Within r²SCAN, Zr5SiBi3 [P6_3/mcm, #193] is found to have an E_hull of 9 meV atom⁻¹, an atomization energy per atom of 5.05 eV per atom, a N(E_F) of 0.46 per eV per atom, an unrenormalised electronic heat capacity coefficient of 9.72 mJ/(mol K²), a mass per unit volume of 9.27 g/cm³ and a SOC-corrected formation energy of -0.573 eV per atom. Within r²SCAN, La2Ni3AgGe4 [P-4m2] is found to have an E_hull of 43 meV atom⁻¹, an atomization energy per atom of 4.65 eV per atom, a N(E_F) of 0.51 per eV per atom, an unrenormalised electronic heat capacity coefficient of 12.1 mJ/(mol K²) and a mass per unit volume of 7.88 g/cm³. Within r²SCAN, Zr4PtGa3 [Pmm2] is found to have an E_hull of 47 meV atom⁻¹, an atomization energy per atom of 5.42 eV per atom, a N(E_F) of 0.60 per eV per atom, an unrenormalised electronic heat capacity coefficient of 11.20 mJ/(mol K²), a mass per unit volume of 8.26 g/cm³ and a SOC-corrected formation energy of -0.801 eV per atom. CoPt9In2 [P4/mmm, #123] was studied in r²SCAN, where its E_hull equals 9 meV atom⁻¹, its atomization energy per atom equals 5.38 eV per atom, its N(E_F) equals 0.75 per eV per atom, its unrenormalised electronic heat capacity coefficient equals 21.2 mJ/(mol K²), its mass per unit volume equals 18.11 g/cm³ and its SOC-corrected formation energy equals -0.296 eV per atom. Sc6InAs2Se3 [C2/m, #12] was studied in r²SCAN, where its E_hull equals 71 meV atom⁻¹, its atomization energy per atom equals 4.83 eV per atom, its N(E_F) equals 0.34 per eV per atom, its unrenormalised electronic heat capacity coefficient equals 9.5 mJ/(mol K²) and its mass per unit volume equals 5.02 g/cm³. SmCu3Fe4O12 [Im-3] was studied in r2SCAN+U, where its lattice vibrational entropy at 50 K equals 14 J/(mol K), its lattice vibrational entropy at 100 K equals 72 J/(mol K), its lattice vibrational entropy at 200 K equals 218 J/(mol K), its lattice vibrational entropy at 298 K equals 354 J/(mol K), its lattice vibrational entropy at 600 K equals 654 J/(mol K) and its lattice vibrational entropy at 1000 K equals 898 J/(mol K). When PdSb (sudburyite, P63/mmc) is measured, the density is 9.37 g/cm³ (directly measured). PdSb [P2_1/m, #11] was studied in r²SCAN, where its E_hull equals 102 meV atom⁻¹, its atomization energy per atom equals 3.65 eV per atom, its N(E_F) equals 0.47 per eV per atom, its unrenormalised electronic heat capacity coefficient equals 2.22 mJ/(mol K²), its mass per unit volume equals 9.53 g/cm³ and its SOC-corrected formation energy equals -0.319 eV per atom. Within r²SCAN, IrCu2Zn [I-4m2] is found to have an E_hull of 70 meV atom⁻¹, an atomization energy per atom of 4.15 eV per atom, a N(E_F) of 0.46 per eV per atom, an unrenormalised electronic heat capacity coefficient of 4.36 mJ/(mol K²), a mass per unit volume of 12.6 g/cm³ and a SOC-corrected formation energy of -0.046 eV per atom.